DFT results

Formula  Space group  Functional  Result
CoO6PtTa  P4_2nm, tetragonal  r2SCAN+U  magnitude of the Ta quadrupole coupling constant 809 MHz; highest NQR transition frequency for Ta 171 MHz
BaTaO2N  P4/mmm  r2SCAN  magnitude of the Ta quadrupole coupling constant 3480 MHz; highest NQR transition frequency for Ta 746 MHz; oxygen electric field gradient (Vzz) -3.68 ×10²¹ V/m²; quadrupole asymmetry parameter for oxygen 0.71; magnitude of the O quadrupole coupling constant 2.28 MHz; highest NQR transition frequency for O 0.632 MHz
AsGe2LiO6  C2/c, monoclinic  r2SCAN  magnitude of the Ge quadrupole coupling constant 27.8 MHz; highest NQR transition frequency for Ge 4.55 MHz; arsenic electric field gradient (Vzz) -22.9 ×10²¹ V/m²; quadrupole asymmetry parameter for arsenic 0.15; magnitude of the As quadrupole coupling constant 172 MHz; highest NQR transition frequency for As 86.3 MHz
Br4CsPdRb  Pmmm, orthorhombic  r2SCAN+rVV10  magnitude of the Rb quadrupole coupling constant 5.92 MHz; highest NQR transition frequency for Rb 3.25 MHz; bromine electric field gradient (Vzz) 37.1 ×10²¹ V/m²; quadrupole asymmetry parameter for bromine 0.17; magnitude of the Br quadrupole coupling constant 277 MHz; highest NQR transition frequency for Br 139 MHz
Mn4NbP2  P4_2/mnm, tetragonal  r2SCAN  magnitude of the Mn quadrupole coupling constant 28.9 MHz; highest NQR transition frequency for Mn 8.58 MHz; phosphorus electric field gradient (Vzz) 3.07 ×10²¹ V/m²; quadrupole asymmetry parameter for phosphorus 0.19
AlNiPt2  I4/mmm, tetragonal  r2SCAN  magnitude of the Al quadrupole coupling constant 2.34 MHz; highest NQR transition frequency for Al 0.633 MHz
GeBr2 (germanium dibromide)  Cmce, orthorhombic  r2SCAN+rVV10  magnitude of the Br quadrupole coupling constant 4.81 MHz; highest NQR transition frequency for Br 2.70 MHz
Ba2BiO5Zn  Cmc2_1, orthorhombic  r2SCAN  magnitude of the Zn quadrupole coupling constant 32.5 MHz; highest NQR transition frequency for Zn 9.69 MHz
Ba2Pd2Si  Fdd2  r2SCAN  magnitude of the Pd quadrupole coupling constant 254 MHz; highest NQR transition frequency for Pd 72.0 MHz; silicon electric field gradient (Vzz) -1.63 ×10²¹ V/m²; quadrupole asymmetry parameter for silicon 0.79
As3CaRh6Sb  P-6m2, hexagonal  r2SCAN  magnitude of the Sb quadrupole coupling constant 21.6 MHz; highest NQR transition frequency for Sb 6.49 MHz; arsenic electric field gradient (Vzz) -6.26 ×10²¹ V/m²; quadrupole asymmetry parameter for arsenic 0.52; magnitude of the As quadrupole coupling constant 47.0 MHz; highest NQR transition frequency for As 24.6 MHz
Ga5PdSc3  P-62m, hexagonal  r2SCAN  magnitude of the Pd quadrupole coupling constant 1.89 MHz; highest NQR transition frequency for Pd 0.566 MHz
GeHfO6V  P4_2nm, tetragonal  r2SCAN+U  magnitude of the Ge quadrupole coupling constant 10.5 MHz; highest NQR transition frequency for Ge 1.70 MHz; vanadium electric field gradient (Vzz) 8.30 ×10²¹ V/m²; quadrupole asymmetry parameter for vanadium 0.15; magnitude of the V quadrupole coupling constant 10.4 MHz; highest NQR transition frequency for V 2.23 MHz
NiTaTe2  P2_1/c, monoclinic  r2SCAN+rVV10  magnitude of the Ta quadrupole coupling constant 1336 MHz; highest NQR transition frequency for Ta 285 MHz
Cu2InLaSn  P4/nmm, tetragonal  r2SCAN  magnitude of the In quadrupole coupling constant 155 MHz; highest NQR transition frequency for In 25.8 MHz; tin electric field gradient (Vzz) 3.99 ×10²¹ V/m²; quadrupole asymmetry parameter for tin 0.00
HfNbBi  C2/m  r2SCAN  magnitude of the Nb quadrupole coupling constant 48.1 MHz; highest NQR transition frequency for Nb 7.54 MHz; bismuth electric field gradient (Vzz) -32.0 ×10²¹ V/m²; quadrupole asymmetry parameter for bismuth 0.49; magnitude of the Bi quadrupole coupling constant 326 MHz; highest NQR transition frequency for Bi 53.3 MHz
Ag3LaMg2  P4/mmm, tetragonal  r2SCAN  magnitude of the Mg quadrupole coupling constant 1.63 MHz; highest NQR transition frequency for Mg 0.488 MHz
Cu6NbTe8Ti  P-4m2, tetragonal  r2SCAN+rVV10  magnitude of the Nb quadrupole coupling constant 1.35 MHz; highest NQR transition frequency for Nb 0.225 MHz
C5H7NO5S  P2_1/c, monoclinic  r2SCAN+rVV10  magnitude of the S quadrupole coupling constant 8.06 MHz; highest NQR transition frequency for S 4.16 MHz
AlC2GaMn4  P-6m2, hexagonal  r2SCAN  magnitude of the Al quadrupole coupling constant 9.36 MHz; highest NQR transition frequency for Al 2.81 MHz; carbon electric field gradient (Vzz) 0.46 ×10²¹ V/m²; quadrupole asymmetry parameter for carbon 0.00
Hf3Zr3PtBi2  P-62m  r2SCAN  magnitude of the Zr quadrupole coupling constant 27.9 MHz; highest NQR transition frequency for Zr 7.45 MHz; quadrupole asymmetry parameter for bismuth 0.00
PaNbMoO6  P-31c  r2SCAN+U  magnitude of the Mo quadrupole coupling constant 1.92 MHz; highest NQR transition frequency for Mo 0.544 MHz; oxygen electric field gradient (Vzz) 4.61 ×10²¹ V/m²; quadrupole asymmetry parameter for oxygen 0.72; magnitude of the O quadrupole coupling constant 2.85 MHz; highest NQR transition frequency for O 0.790 MHz
CHfSnTi  P-6m2, hexagonal  r2SCAN  magnitude of the Ti quadrupole coupling constant 9.86 MHz; highest NQR transition frequency for Ti 2.11 MHz; carbon electric field gradient (Vzz) 0.18 ×10²¹ V/m²; quadrupole asymmetry parameter for carbon 0.00
LaO6Sr2Ta  C2/m, monoclinic  r2SCAN  magnitude of the La quadrupole coupling constant 55.0 MHz; highest NQR transition frequency for La 11.8 MHz; tantalum electric field gradient (Vzz) -4.44 ×10²¹ V/m²; quadrupole asymmetry parameter for tantalum 0.10; magnitude of the Ta quadrupole coupling constant 340 MHz; highest NQR transition frequency for Ta 72.8 MHz
Cl2O2Pd  P-1, triclinic  r2SCAN+rVV10  magnitude of the O quadrupole coupling constant 8.82 MHz; highest NQR transition frequency for O 2.65 MHz